Crystal & Symmetry & Theory & max. principal RI (λ = 1550 nm) \\
\hline
trigonal magnesium zinc arsenide Mg2ZnAs2 & P3m1 & r2SCAN with the gap of HSE06, with independent particles & 3.39 \\